Calculated properties

1. Li2Sc3O5 (space group C2/m), wavelength: 633, thickness: 200: PBEsol yellowness (b*) 22, C* (CIE L*C*h) 31, fraction of incident solar radiation absorbed by a flat surface 64 %, visible light transmittance of a film 200 nm thick 15 %, energy width of the hyperbolic regime 0.41 eV, absolute reflectance anisotropy between polarizations at 633 nm 47 points
2. TaRu3C (space group Pm-3m), wavelength: 633, thickness: 10: PBEsol yellowness (b*) -4, C* (CIE L*C*h) 5, fraction of incident solar radiation absorbed by a flat surface 43 %, visible light transmittance of a film 10 nm thick 9 %, energy width of the hyperbolic regime 0.00 eV, absolute reflectance anisotropy between polarizations at 633 nm 0 points
3. Mg2PdGa (space group P63/mmc), wavelength: 633, thickness: 10: PBEsol yellowness (b*) 4, C* (CIE L*C*h) 7, fraction of incident solar radiation absorbed by a flat surface 35 %, visible light transmittance of a film 10 nm thick 26 %, energy width of the hyperbolic regime 0.42 eV, absolute reflectance anisotropy between polarizations at 633 nm 6 points
4. CaIn2Te (space group P4/mmm), wavelength: 633, thickness: 10: PBEsol yellowness (b*) 6, C* (CIE L*C*h) 6, fraction of incident solar radiation absorbed by a flat surface 34 %, visible light transmittance of a film 10 nm thick 27 %, energy width of the hyperbolic regime 1.27 eV, absolute reflectance anisotropy between polarizations at 633 nm 14 points
5. BaCaPt (space group Pnma), wavelength: 633, thickness: 10: r2SCAN yellowness (b*) 38, C* (CIE L*C*h) 38, fraction of incident solar radiation absorbed by a flat surface 43 %, visible light transmittance of a film 10 nm thick 49 %, energy width of the hyperbolic regime 0.00 eV, absolute reflectance anisotropy between polarizations at 633 nm 3 points
6. YCu (space group Pm-3m), wavelength: 555, thickness: 10: PBEsol yellowness (b*) 8, C* (CIE L*C*h) 8, fraction of incident solar radiation absorbed by a flat surface 40 %, visible light transmittance of a film 10 nm thick 45 %, energy width of the hyperbolic regime 0.00 eV, absolute reflectance anisotropy between polarizations at 555 nm 0 points
7. ThAsSe (space group P4/nmm), wavelength: 555, thickness: 200: PBEsol yellowness (b*) -9, C* (CIE L*C*h) 9, fraction of incident solar radiation absorbed by a flat surface 51 %, visible light transmittance of a film 200 nm thick 0.0 %, energy width of the hyperbolic regime 0.97 eV, absolute reflectance anisotropy between polarizations at 555 nm 13 points
8. HfP (hafnium monophosphide) (space group P63/mmc), wavelength: 633, thickness: 10: r2SCAN yellowness (b*) 3, C* (CIE L*C*h) 4, fraction of incident solar radiation absorbed by a flat surface 49 %, visible light transmittance of a film 10 nm thick 36 %, energy width of the hyperbolic regime 0.00 eV, absolute reflectance anisotropy between polarizations at 633 nm 4 points